## PdY2Ge3 (Pmm2)
r²SCAN results
conventional cell volume (6 atoms): 124.4 Å³
volume per atom: 20.74 Å³

## SnAlTa4 (I422)
PET-OMAD-S (machine-learned potential) results
conventional cell volume: 215.6 Å³
number of formula units Z: 2

## Mn6ReN2H7 (Fm-3m)
r2SCAN+rVV10 results
conventional cell volume: 562.6 Å³
number of formula units Z: 4

## MgLa2N2 (Fmmm)
WC results
conventional cell volume: 383.2 Å³
number of atoms in the cell: 20

## BiPtSe (P2_13)
LDA results
conventional cell volume: 261.4 Å³
number of atoms in the cell: 12

## GeBr2 (P-3m1)
rev-vdW-DF2 results
conventional cell volume (3 atoms): 88.17 Å³

## ordered Rb0.5Li0.5TaO3 (R3m)
SevenNet-l3i5 (machine-learned potential) results
conventional cell volume (hexagonal axes, 30 atoms): 395.6 Å³

## CaSi2B2O8 (Pnma)
r²SCAN results
conventional cell volume (52 atoms): 545.5 Å³

## Cu2Ca2Te3 (P-3m1)
r²SCAN results
conventional cell volume (7 atoms): 187.2 Å³

## Ni3ZnMgO8 (R-3m)
r2SCAN+U results
conventional cell volume (hexagonal axes, 39 atoms): 410.3 Å³

## CuNiZr4 (P4/mcc)
EAM (force field) results
conventional cell volume: 215.3 Å³
number of atoms in the cell: 12
volume per atom: 17.94 Å³

## Zr6CO5 (P4/mmm)
r2SCAN+rVV10 results
conventional cell volume: 154.6 Å³
number of formula units Z: 1

## AgPdZrMg (F-43m)
r²SCAN results
conventional cell volume: 289.9 Å³
number of atoms in the cell: 16
volume per atom: 18.12 Å³

## ZnCaSrS3 (Cmcm)
GGA-PBEsol results
conventional cell volume (24 atoms): 536.6 Å³

## Ru3MoP2 (Pmc2_1)
r²SCAN results
conventional cell volume: 159.4 Å³
number of formula units Z: 2

## orthorhombic VCuLiO4
r2SCAN+U results
conventional cell volume (Z = 4): 283.6 Å³

## zinc-blende GaP (F-43m)
r2SCAN+D4 results
conventional cell volume: 160.2 Å³
number of atoms in the cell: 8
volume per atom: 20.02 Å³

## FePd5N (Cmmm)
r²SCAN results
conventional cell volume (Z = 2): 190.7 Å³
volume per atom: 13.62 Å³

## UMg2Rb3S6 (C2/m)
r2SCAN+rVV10 results
conventional cell volume (24 atoms): 596.9 Å³

## SrPdAg4 (F-43m)
vdW-DF2 results
conventional cell volume (24 atoms): 549.9 Å³
volume per atom: 22.91 Å³

## ZrB (Cmcm)
GGA-PBEsol results
conventional cell volume (8 atoms): 105.4 Å³

## layered perovskite TiLaKO4
r²SCAN results
conventional cell volume (14 atoms): 198.4 Å³

## HfZr3S8 (P-43m)
LDA results
conventional cell volume (12 atoms): 235.1 Å³

## Zn3Lu2Si (Fmmm)
GGA-PBEsol results
conventional cell volume (48 atoms): 850.2 Å³